Compound & Space group & System & Functional & Remark & Result \\
\hline
Cd3Zn4S6Se & R3m & - & PBEsol & - & orientationally averaged effective hole mass (harmonic average) 0.374 m_0; shear modulus (VRH average) 24.44 GPa; VRH Young's modulus 65.40 GPa; elastic constant C$_{11}$ 103.5 GPa; elastic constant C$_{12}$ 48.31 GPa \\
AuSn$_{2}$I$_{7}$ & P$\bar{1}$ & - & PBEsol & doubtful & orientationally averaged effective hole mass (harmonic average) 0.542 m_0 \\
langasite-type Sr$_{3}$Al$_{3}$Si$_{2}$NbO$_{14}$ & - & - & optB88-vdW & doubtful & orientationally averaged effective hole mass (harmonic average) 2.748 m_0 \\
ordered Cs$_{2}$PdTe$_{1.5}$Se$_{0.5}$ & C2/m & ordered Cm structure with 0% unlike-atom pairs & r2SCAN+rVV10 & - & orientationally averaged effective hole mass (harmonic average) 1.940 m_0; E − E(Pm ordering) 2.157 meV atom⁻¹ \\